Calculated properties

rhombohedral silver(I) sulfide (Ag2S) [R-3m, no. 166] was studied in r2SCAN+D4, where its total spin moment equals 0.00 μB per formula unit. TiTaFe2 [Fm-3m] was studied in PBEsol, where its total spin moment equals 0.80 μB per formula unit. Within PBE, PdNi2 [Immm] is found to have a total spin moment of 1.74 μB per formula unit. Within r2SCAN+rVV10, cubic perovskite CaNbO3 is found to have a total spin moment of 0.00 μB per formula unit. Within r2SCAN, rhombohedral RbBiCo2O6 [R-3, no. 148] is found to have a total spin moment of 0.00 μB per formula unit. Within rev-vdW-DF2, trigonal GeTe3 [P3m1, no. 156] is found to have a total spin moment of 0.00 μB per formula unit. Cs2CrI4 [P21/c] was studied in r2SCAN+rVV10, where its total spin moment equals 0.00 μB per formula unit. Y3SbO6 [R3] was studied in HSEsol, where its total spin moment equals 0.00 μB per formula unit. Within PBEsol, hexagonal RhCu [P-6m2, no. 187] is found to have a total spin moment of 0.23 μB per formula unit. CsScMo2O8 [P-3m1] was studied in r2SCAN, where its total spin moment equals 0.00 μB per formula unit. Within r2SCAN, tetragonal SrFe2AsP [I4mm, no. 107] is found to have a total spin moment of 0.00 μB per formula unit. tetragonal MgSnAs2 [P-4m2, no. 115] was studied in HSE06+D3, where its total spin moment equals 0.00 μB per formula unit. Within r2SCAN, CsAu3Te2 [P-3m1] is found to have a total spin moment of 0.00 μB per formula unit. Within PBEsol, hexagonal Sr5Bi3 [P6_3/mcm, no. 193] (remark: the magnetic order is undecided) is found to have a total spin moment of 0.83 μB per formula unit. Within r2SCAN+rVV10, Na6HSe2Cl [Fm-3m] is found to have a total spin moment of 0.00 μB per formula unit. Co3PbC [Pm-3m] was studied in PBEsol (remark: another spin order may be lower), where its total spin moment equals 1.67 μB per formula unit.